Computed values

Crystal & Symmetry & Theory & E$_{f}$ [eV per atom] \\
\hline
La$_{4}$Sn$_{2}$BrCl$_{3}$ & P-3m1 & r²SCAN+rVV10 & -1.9 \\
K$_{4}$Li$_{4}$Te$_{3}$S & I4mm & PBEsol & -1.1 \\
RbKTeSe$_{2}$ & P2$_{1}$/c & r²SCAN & -1.0 \\
Sr2PdS3 & Immm & r²SCAN & -1.7 \\